First-principles data

* MgHgCd2Se4 [I-42m], at 300 K: r2SCAN+rVV10 median mean free path of heat carriers 38 nm, median speed of heat-carrying phonons 1.5 km/s, median phonon lifetime (heat-carrying modes) 26 ps
* LiSi2N3 [Cmc2_1], at 300 K: DFT (r2SCAN) median mean free path of heat carriers 140 nm, median speed of heat-carrying phonons 5.9 km/s, median phonon lifetime (heat-carrying modes) 22 ps
* PrSF [P4/nmm], at 600 K: DFT (r2SCAN) median mean free path of heat carriers 12 nm, median speed of heat-carrying phonons 2.8 km/s, median phonon lifetime (heat-carrying modes) 3.8 ps
* AgZn2AlO4 [I-42m], at 300 K: DFT (r2SCAN) median mean free path of heat carriers 13 nm, median speed of heat-carrying phonons 2.0 km/s, median phonon lifetime (heat-carrying modes) 7.4 ps
* divanadium trioxide [P-1], at 300 K: r2SCAN+U median mean free path of heat carriers 41 nm, median speed of heat-carrying phonons 3.9 km/s, median phonon lifetime (heat-carrying modes) 9.2 ps
* TbAsSe [Pnma], at 300 K: DFT (r2SCAN) median mean free path of heat carriers 19 nm, median speed of heat-carrying phonons 2.0 km/s, median phonon lifetime (heat-carrying modes) 10 ps
* AlCrGeO6 [P4_2nm], at 600 K: r2SCAN+U median mean free path of heat carriers 20 nm, median speed of heat-carrying phonons 4.9 km/s, median phonon lifetime (heat-carrying modes) 3.3 ps
* tetragonal spinel cobalt manganite, at 300 K: r2SCAN+U median mean free path of heat carriers 110 nm, median speed of heat-carrying phonons 3.5 km/s, median phonon lifetime (heat-carrying modes) 27 ps
* cubic barium metastannate, at 300 K: DFT (r2SCAN) median mean free path of heat carriers 16 nm, median speed of heat-carrying phonons 3.3 km/s, median phonon lifetime (heat-carrying modes) 6.7 ps
* NiIrF6 [R-3], at 600 K: r2SCAN+U median mean free path of heat carriers 14 nm, median speed of heat-carrying phonons 2.8 km/s, median phonon lifetime (heat-carrying modes) 5.0 ps
* anti-bixbyite trizinc dinitride, at 300 K: DFT (r2SCAN) median mean free path of heat carriers 36 nm, median speed of heat-carrying phonons 2.7 km/s, median phonon lifetime (heat-carrying modes) 7.9 ps
* TeSe2 [C2], at 300 K: r2SCAN+rVV10 median mean free path of heat carriers 17 nm, median speed of heat-carrying phonons 1.8 km/s, median phonon lifetime (heat-carrying modes) 9.5 ps
* Y4Ga2O9 [P2_1/c], at 600 K: DFT (r2SCAN) median mean free path of heat carriers 19 nm, median speed of heat-carrying phonons 3.2 km/s, median phonon lifetime (heat-carrying modes) 5.9 ps
* Nd2SnS5 [Pbam], at 300 K: DFT (r2SCAN) median mean free path of heat carriers 14 nm, median speed of heat-carrying phonons 2.2 km/s, median phonon lifetime (heat-carrying modes) 6.1 ps
* InGa2AlO6 [C2/c], at 600 K: DFT (r2SCAN) median mean free path of heat carriers 50 nm, median speed of heat-carrying phonons 3.6 km/s, median phonon lifetime (heat-carrying modes) 10 ps
* low-temperature tetragonal Pr2NiO4, at 300 K: r2SCAN+U median mean free path of heat carriers 16 nm, median speed of heat-carrying phonons 2.9 km/s, median phonon lifetime (heat-carrying modes) 5.2 ps
* Mg2MnHfO6 [R3], at 300 K: r2SCAN+U median mean free path of heat carriers 85 nm, median speed of heat-carrying phonons 3.8 km/s, median phonon lifetime (heat-carrying modes) 17 ps
* NaCaMn2(HPO4)2(PO4) [C2/c], at 300 K: r2SCAN+U median mean free path of heat carriers 19 nm, median speed of heat-carrying phonons 3.1 km/s, median phonon lifetime (heat-carrying modes) 4.7 ps
* CaMg2P2 [P-3m1], at 300 K: DFT (r2SCAN) median mean free path of heat carriers 29 nm, median speed of heat-carrying phonons 3.9 km/s, median phonon lifetime (heat-carrying modes) 7.0 ps
* Pt2Se3S [P-3m1], at 600 K: r2SCAN+rVV10 median mean free path of heat carriers 53 nm, median speed of heat-carrying phonons 2.4 km/s, median phonon lifetime (heat-carrying modes) 19 ps
* rock-salt BaTe [Fm-3m], at 300 K: r2SCAN+rVV10 median mean free path of heat carriers 39 nm, median speed of heat-carrying phonons 1.8 km/s, median phonon lifetime (heat-carrying modes) 16 ps
* Hf2Te [C2/m], at 600 K: DFT (r2SCAN) median mean free path of heat carriers 18 nm, median speed of heat-carrying phonons 1.7 km/s, median phonon lifetime (heat-carrying modes) 9.4 ps
* LaHBr2 [P6_3/mmc], at 600 K: r2SCAN+rVV10 median mean free path of heat carriers 18 nm, median speed of heat-carrying phonons 2.2 km/s, median phonon lifetime (heat-carrying modes) 7.6 ps
* BaMnPtO6 [P312], at 300 K: DFT (r2SCAN) median mean free path of heat carriers 21 nm, median speed of heat-carrying phonons 2.4 km/s, median phonon lifetime (heat-carrying modes) 10 ps
* InGaTeO6 [P-31c], at 600 K: DFT (r2SCAN) median mean free path of heat carriers 30 nm, median speed of heat-carrying phonons 3.3 km/s, median phonon lifetime (heat-carrying modes) 8.0 ps
* CrSeS [P6_3mc], at 300 K: r2SCAN+rVV10 median mean free path of heat carriers 110 nm, median speed of heat-carrying phonons 2.9 km/s, median phonon lifetime (heat-carrying modes) 27 ps
* Sr6CdHf(BO3)6 [R-3], at 300 K: DFT (r2SCAN) median mean free path of heat carriers 18 nm, median speed of heat-carrying phonons 2.7 km/s, median phonon lifetime (heat-carrying modes) 5.2 ps
* indium antimonate [Cmmm], at 300 K: DFT (r2SCAN) median mean free path of heat carriers 66 nm, median speed of heat-carrying phonons 3.6 km/s, median phonon lifetime (heat-carrying modes) 18 ps
* scandium oxide bromide [Pmmn], at 300 K: r2SCAN+rVV10 median mean free path of heat carriers 7.9 nm, median speed of heat-carrying phonons 3.1 km/s, median phonon lifetime (heat-carrying modes) 2.9 ps
* Y3(BO3)S3 [P-1], at 300 K: DFT (r2SCAN) median mean free path of heat carriers 30 nm, median speed of heat-carrying phonons 3.1 km/s, median phonon lifetime (heat-carrying modes) 8.2 ps
* hcp Co [P63/mmc], at 300 K: DFT (r2SCAN) median mean free path of heat carriers 13 nm, median speed of heat-carrying phonons 2.6 km/s, median phonon lifetime (heat-carrying modes) 4.6 ps
* Ag2Ga2GeO6 [C2/m], at 600 K: DFT (r2SCAN) median mean free path of heat carriers 27 nm, median speed of heat-carrying phonons 3.9 km/s, median phonon lifetime (heat-carrying modes) 7.5 ps